rhombohedral Y2CuSi (space group #160) | r2SCAN+rVV10 | average formation energy E_f for a vacancy set 2.28 eV